Au1 Ca2 La1 Se4 (No. 65) / DFT-PBEsol / unit cell volume (Z = 2) 407.1 Å³ / volume per atom 25.44 Å³
Mg1 N1 Sc2 Ti1 (No. 123) / DFT (r2SCAN) / unit-cell volume 84.92 Å³ / number of formula units Z 1
Ge1 Lu2 Te1 (No. 166) / DFT (r2SCAN) / cell volume V (hexagonal axes, 12 atoms) 310.9 Å³ / volume per atom 25.91 Å³
B4 H1 Ni1 Ta3 (No. 47) / DFT (r2SCAN) / volume of the conventional unit cell (9 atoms) 84.42 Å³
In3 Mg2 Rh2 (No. 12) / DFT (r2SCAN) / cell volume V 274.7 Å³ / number of atoms in the cell 14
Cr1 Cu2 Fe5 (No. 139) / MACE-MPA-0 (machine-learned potential) / unit-cell volume (Z = 2) 187.5 Å³
Al1 Ga1 In3 N8 Y3 (No. 8) / PET-OMAD-S (machine-learned potential) / unit cell volume 393.7 Å³ / number of atoms in the cell 32
Si1 Ti1 W1 (No. 62) / r²SCAN+SOC / unit-cell volume 181.9 Å³ / number of atoms in the cell 12 / volume per atom 15.16 Å³